Computed values

SnP2Se3S3 (R3, #146)
functional: HSE06 + SOC
thermopower S (undoped, T = 900 K): -212 μV K⁻¹